First-principles data

Compound; Symmetry; Theory; Result
Sc3Mg2Hf2Al13; P4mm; r2SCAN; unit cell volume (20 atoms) 349.8 Å³
TaRu3Si2; P4/mmm; r2SCAN; "unit-cell volume 80.52 Å³; number of formula units Z 1"
VAsO4; P213; r2SCAN; "cell volume V 351.8 Å³; number of formula units Z 4"
BN; Fmm2; GFN1-xTB (tight binding); conventional cell volume (Z = 4) 74.29 Å³
Be2Ge2As3P; C2; r2SCAN; "volume of the unit cell 306.7 Å³; number of formula units Z 2"
Au5HgSbO6; P-31c; PBE; "conventional cell volume (Z = 2) 396.8 Å³; volume per atom 15.26 Å³"
In2Cu2BiSb; P-4m2; PET-MAD-S 1.6 (machine-learned potential); unit-cell volume (6 atoms) 137.6 Å³
Ti4ZnPt; Cmmm; r2SCAN+SOC; "unit cell volume (12 atoms) 190.8 Å³; volume per atom 15.90 Å³"
Ag2CdGeTe2Se2; C2; r2SCAN+rVV10; cell volume V (Z = 2) 457.6 Å³
YAgSe2; C2/m; r2SCAN; "unit cell volume (Z = 4) 419.9 Å³; volume per atom 26.24 Å³"
NbTiPt6; P4/mmm; MACE-MPA-0 (machine-learned potential); "unit-cell volume 125.2 Å³; number of formula units Z 1"
NiTi4S8; F-43m; r2SCAN; "volume of the conventional unit cell 955.2 Å³; number of formula units Z 4; volume per atom 18.37 Å³"
Sc6SiTe4S; C2/m; r2SCAN; cell volume (Z = 2) 565.7 Å³
YRhWO6; P21/c; r2SCAN; "unit-cell volume (36 atoms) 446.0 Å³; volume per atom 12.39 Å³"
Pb4SSe2Te; P4/mmm; BLYP; "volume of the conventional unit cell 267.2 Å³; number of formula units Z 1; volume per atom 33.40 Å³"
Rb3NaCuI5; Imm2; PBEsol; "unit cell volume 753.8 Å³; number of atoms in the cell 20"
Co2SSe2; R-3m; rev-vdW-DF2; "volume of the unit cell (hexagonal axes) 238.0 Å³; number of atoms in the cell 15"
CoZrSe; P4/nmm; r2SCAN+rVV10; "cell volume 110.8 Å³; number of formula units Z 2; volume per atom 18.46 Å³"
YAg2ScO4; P-3m1; r2SCAN; "cell volume V 121.2 Å³; number of atoms in the cell 8"
MgCd2WO6; P21/c; r2SCAN; "unit cell volume 227.8 Å³; number of formula units Z 2"
layered LiNiO2; R-3m; PET-OMat-S (machine-learned potential); "unit cell volume (hexagonal axes) 104.1 Å³; number of formula units Z 3"
2H-PbI2; P-3m1; PBE+D3(BJ); "unit-cell volume 125.3 Å³; number of atoms in the cell 3"
MoVTe4; P-6m2; rVV10; "unit cell volume 159.6 Å³; number of formula units Z 1; volume per atom 26.60 Å³"
Eu2HgBi; Fm-3m; PET-OMat-S (machine-learned potential); cell volume (Z = 4) 508.5 Å³